[r²SCAN] Sc4InAlN2 [P-6m2]: unit-cell volume = 133.1 Å³, number of formula units Z = 1, volume per atom = 16.64 Å³
[GGA-PBEsol] HfSi [Cmcm]: volume of the unit cell = 133.2 Å³, number of atoms in the cell = 8, volume per atom = 16.65 Å³
[WC] L11 PtCu [R-3m]: cell volume (hexagonal axes, 6 atoms) = 81.39 Å³, volume per atom = 13.56 Å³
[r²SCAN] LuWO4Cl [P-1]: volume of the conventional unit cell = 235.5 Å³, number of atoms in the cell = 14
[Stillinger-Weber (force field)] Cd2ZnSTe2 [I-4m2]: conventional cell volume = 346.5 Å³, number of atoms in the cell = 12
[MACE-MPA-0 (machine-learned potential)] Nb2CAs MAX phase [P6_3/mmc]: unit cell volume = 116.9 Å³, number of atoms in the cell = 8, volume per atom = 14.61 Å³
[r²SCAN] Y3Zn3Sn2 [Cmcm]: cell volume V (32 atoms) = 730.6 Å³
[r²SCAN] Zr2S [P6_3/mmc]: cell volume V = 122.7 Å³, number of atoms in the cell = 6
[rev-vdW-DF2] TeBr2 [P42/mnm]: cell volume = 243.4 Å³, number of atoms in the cell = 6
[rigid-ion Morse (force field)] quartz (SiO2) [P3_121]: volume of the unit cell (9 atoms) = 114.1 Å³
[PET-OMat-S (machine-learned potential)] CoPd3Au2Sn8 [Pm]: cell volume = 307.9 Å³, number of formula units Z = 1
[GGA-PBE] Co2Cu2InAl [P-6m2]: cell volume = 80.96 Å³, number of formula units Z = 1
[r2SCAN+D4] 2H-MoSe2: unit cell volume = 126.2 Å³, number of formula units Z = 2
[GGA-PBEsol] L10 FePt [P4/mmm]: cell volume (Z = 1) = 26.78 Å³
[GGA-PBEsol] InAl2P2As [Imm2]: conventional cell volume = 273.4 Å³, number of formula units Z = 2
[r²SCAN] Sc4STe5 [C2/m]: volume of the conventional unit cell = 564.6 Å³, number of formula units Z = 2
[r²SCAN] NiTeSe [P3m1]: volume of the unit cell (Z = 1) = 62.08 Å³
[r²SCAN] NaSr2Fe2N3 [Cc]: conventional cell volume (Z = 4) = 523.1 Å³
[r2SCAN+rVV10] LiWAs [F-43m]: unit cell volume (12 atoms) = 197.4 Å³, volume per atom = 16.45 Å³
[GGA-PBE] Ge [P4_32_12]: cell volume V (12 atoms) = 259.2 Å³, volume per atom = 21.60 Å³
[rev-vdW-DF2] Sn4SSeTe2 [Pm]: volume of the unit cell = 233.8 Å³, number of formula units Z = 1
[HSE] SnSi3 [Cm]: cell volume V = 372.8 Å³, number of atoms in the cell = 16
[r²SCAN] BaSr2Sb4 [Cmmm]: volume of the unit cell = 511.3 Å³, number of atoms in the cell = 14
[GGA-PBE] TiZrN2 [P4/mmm]: unit-cell volume = 44.07 Å³, number of atoms in the cell = 4